DFT results

Crystal; Symmetry; System; Functional; Remark; Result
SrSnAs₂; R3̄m; (101̄4) face; r2SCAN+rVV10; -; E_surf 0.53 J/m²
MgCoGa; Imma; -; r²SCAN; -; "magnetic polarization J 0.37 T; spin polarization P at the Fermi energy -32 %"
CmIrH₆; R3̄m; -; r²SCAN; -; absolute local spin moment on curium including SOC 6.39 μB
Ta₃V₇Ge₆; P6̄2m; neutral antisite Ta on the vanadium sublattice (5-fold site), 32-atom simulation cell; GGA-PBEsol; -; density of states within about 0.4 eV of the Fermi energy 0.719 states/eV per atom
CaMg2AgAu4; R-3m; -; r²SCAN; -; "interband contribution to ε2 at 0.5 eV 88; interband contribution to ε2 at 0.75 eV 55; interband contribution to ε2 at 1 eV 33; interband contribution to ε2 at 1.25 eV 24; interband contribution to ε2 at 1.5 eV 23; interband contribution to ε2 at 2 eV 13"
KNpGeO₅; C2/c; -; r2SCAN+U; -; magnitude of ms(Np) with SOC 1.70 μB
Li₂Ba₂ZrS₅; C2/m; +1% biaxial strain in (001), no Poisson relaxation; r²SCAN; without LO-TO splitting; top zone-centre optical mode 438 cm-1
Tl₂PuCl₆; C2/m; -; r2SCAN+rVV10; -; magnetic moment at the Pu site 3.85 μB
Tl2Cd3Cl8; C2/m; -; r2SCAN+rVV10 shifted to the HSE06 gap; -; "refractive index for 589 nm light polarised parallel to the b-axis 1.89; refractive index (589 nm, 7° from c) 1.90; refractive index (589 nm, nearly ⊥ bc plane) 1.93"
LaIrP; P2₁3; -; r²SCAN; -; "EFG asymmetry parameter η at the La site 0.00; Vzz at the P nucleus -0.44 ×10²¹ V/m²; EFG asymmetry parameter η at the P site 0.00"
Ir(110) (Fm3̄m)/InSbS₃(001) (Pnma) Schottky contact; -; -; r2SCAN+rVV10 with HSE06 band edges; this method failed a lab check: a barrier's change between two metals on one substrate; "electron injection barrier 0.52 eV; hole injection barrier 1.63 eV"
Ca₂Au₃Ge; Pmm2; -; r²SCAN; -; "width of the hyperbolic region 0.00 eV; absorptive part ε2 of the interband dielectric function averaged from 800 to 2500 nm 21"